Compound	Symmetry	Method	Magnetization M [Bohr magnetons per atom]
B2K2MnO6	R-3m, No. 166	r²SCAN+rVV10	0.00
potassium platinum antimonide K2PtSb2	Cmcm, No. 63	GGA-PBE	0.00
BrF3Sn2	P2_13, No. 198	r2SCAN meta-GGA	0.00
LaRhGe2	Cmcm	r²SCAN+rVV10	0.00
Mg-In-Ga compound Mg5InGa	P4/mmm, No. 123	GGA-PBEsol	0.00
Mg-Au-Al compound MgAuAl	Pnma, No. 62	GGA-PBE	0.00
BBeO3	P2/c, No. 13	GGA-PBE	0.20
indium gallium sulfide InGaS3	R3m, No. 160	r2SCAN meta-GGA	0.00
monoclinic sodium azide	-	HSE06 hybrid DFT	0.00
calcium indium nitride CaInN	P4/nmm, No. 129	r²SCAN+rVV10	0.00
magnesium zinc chloride Mg2ZnCl6	P-31m, No. 162	r²SCAN+rVV10	0.00
cerium thorium oxide CeThO4	R-3m, No. 166	r²SCAN+rVV10	0.00